| compound | space group | method | result |
|---|---|---|---|
| triclinic Li17Mg5Mn4N16 | P1, No. 1 | r2SCANh | volume of the unit cell 421.3 Å³; number of formula units Z 1; volume per atom 10.03 Å³ |
| tetragonal ordered MgTe0.5Se0.5 | I-42d, No. 122 | HSE06+D3 | volume of the unit cell (16 atoms) 454.7 Å³ |
| monoclinic MgNiPt4Zn4 | Pm, No. 6 | r2SCAN meta-GGA | volume of the unit cell 279.2 Å³; number of formula units Z 2 |
| triclinic Cs2Bi2O5 | P1, No. 1 | r2SCAN meta-GGA | volume of the unit cell 205.1 Å³; number of formula units Z 1; volume per atom 22.79 Å³ |
| trigonal Bi3Te2Se | P3m1, No. 156 | GFN1-xTB (tight binding) | volume of the unit cell 351.8 Å³; number of atoms in the cell 12 |
| ScPt4Au | F-43m | r2SCAN meta-GGA | volume of the unit cell 409.3 Å³; number of formula units Z 4; volume per atom 17.06 Å³ |
| SnSi3CGe3 | Pmm2 | PET-OMAD-S (machine-learned potential) | volume of the unit cell (8 atoms) 156.7 Å³ |
| monoclinic C5FeTe5 | C2/c, No. 15 | r2SCAN+rVV10 | volume of the unit cell (Z = 4) 1212 Å³ |
| rhombohedral Mg2PbHg4Te7 | R3m, No. 160 | HSE06 hybrid DFT | volume of the unit cell (hexagonal axes) 1531 Å³; number of formula units Z 3; volume per atom 36.45 Å³ |
| SrAuP | P63/mmc | DFT (PBEsol) | volume of the unit cell (Z = 2) 134.9 Å³; volume per atom 22.49 Å³ |
| Ga4Al2N4SbP | Cm | SOGGA | volume of the unit cell 343.3 Å³; number of formula units Z 2 |
| monoclinic BiCu16Al15Se16S16 | C2, No. 5 | r2SCANh | volume of the unit cell (128 atoms) 2595 Å³; volume per atom 20.27 Å³ |
| La6SbAs2P3 | C2/m | r2SCAN+rVV10 | volume of the unit cell (Z = 2) 705.6 Å³ |
| hexagonal Mn4GaAlC2 | P-6m2, No. 187 | r2SCAN meta-GGA | volume of the unit cell 90.32 Å³; number of formula units Z 1 |
| hexagonal Th7Rh3 | P6_3mc, No. 186 | DFT-LDA | volume of the unit cell 511.4 Å³; number of formula units Z 2 |
| Li2AcBS4 | I-42m | r2SCAN meta-GGA | volume of the unit cell (16 atoms) 303.7 Å³ |
| Rb2K2Na4SeS3 | I4mm | r2SCAN meta-GGA | volume of the unit cell 664.4 Å³; number of formula units Z 2 |
| monoclinic BaTiO3 | C2/m, No. 12 | r2SCAN meta-GGA | volume of the unit cell (Z = 4) 329.0 Å³ |
| rhombohedral NaTlO2 | R-3m, No. 166 | PBE+D3(BJ) | volume of the unit cell (hexagonal axes, Z = 3) 166.7 Å³ |
| CdHgC4N4Se3S | P1 | DFT (PBEsol) | volume of the unit cell 321.8 Å³; number of formula units Z 1 |
| NiMo2 | Fm-3m | DFT (PBEsol) | volume of the unit cell (Z = 4) 183.5 Å³ |
| triclinic InSn | P-1, No. 2 | mBEEF | volume of the unit cell 52.74 Å³; number of formula units Z 1 |
| rhombohedral Cd7Se3Te4 | R3m, No. 160 | r2SCAN meta-GGA | volume of the unit cell (hexagonal axes) 1362 Å³; number of formula units Z 3 |
| cubic AgCuNiAl | F-43m, No. 216 | PET-OMat-S (machine-learned potential) | volume of the unit cell 215.7 Å³; number of formula units Z 4 |